DFT results

| Formula | Symmetry | Method | Result |
|---|---|---|---|
| SnBa2S4 | Ama2, #40 | r²SCAN | unit cell volume 860.1 Å³; number of atoms in the cell 28 |
| LiGaSe2 (lithium gallium selenide) | P-4m2, #115 | r²SCAN | volume of the unit cell 91.96 Å³; number of atoms in the cell 4 |
| ErSi (erbium monosilicide) | Cmcm, #63 | r²SCAN | volume of the conventional unit cell (8 atoms) 166.6 Å³ |
| CaMg2Cu3 | P4/mmm | PET-OMat-S (machine-learned potential) | volume of the conventional unit cell 106.4 Å³; number of atoms in the cell 6 |
| LiNaTe | F-43m, #216 | r²SCAN | volume of the conventional unit cell (12 atoms) 333.8 Å³; volume per atom 27.82 Å³ |
| In2Pt2LaLi3 | R-3m, #166 | r²SCAN | cell volume V (hexagonal axes, Z = 3) 482.4 Å³ |
| Pu2Br2F3 | C2/m, #12 | r²SCAN | unit cell volume (Z = 2) 279.9 Å³ |
| Ba2In2Sn2P | C2/m | r²SCAN | unit cell volume 449.1 Å³; number of formula units Z 2 |
| TaBiBa2O6 | Fm-3m, #225 | LDA | cell volume V 612.2 Å³; number of atoms in the cell 40; volume per atom 15.30 Å³ |
| AgRhMg2 | Fm-3m, #225 | PBEsol | unit-cell volume 254.1 Å³; number of formula units Z 4 |
| LaLi2 | Fd-3m, #227 | WC | conventional cell volume (Z = 8) 605.8 Å³; volume per atom 25.24 Å³ |
| SnZnMgO4 | Imma, #74 | PW91 | volume of the unit cell (Z = 4) 330.7 Å³; volume per atom 11.81 Å³ |
| Pd4SeS7 | P3m1, #156 | HSE06+D3(BJ) | cell volume V 197.3 Å³; number of formula units Z 1; volume per atom 16.44 Å³ |
| BaFe2(PO4)2 | P1 | r²SCAN+U | unit cell volume 161.6 Å³; number of formula units Z 1 |
| SnOs4Sc3 | Im-3m, #229 | SCAN | unit-cell volume 259.0 Å³; number of formula units Z 2 |
| Ti5Sb | P-62m, #189 | r²SCAN | unit-cell volume 106.3 Å³; number of atoms in the cell 6; volume per atom 17.71 Å³ |